Calculated properties

Formula & Space group & Theory & Result \\
\hline
NbSe$_{3}$ & P2$_{1}$/m & r²SCAN+rVV10 & imaginary part of the interband dielectric function at 3 eV 15; imaginary part of the interband dielectric function at 5 eV 11 \\
K$_{2}$UTiS$_{6}$ & Cm & HSE & calculated direct band gap 1.04 eV; calculated SOC-corrected band gap 0.79 eV; calculated min. direct gap (incl. SOC) 0.91 eV \\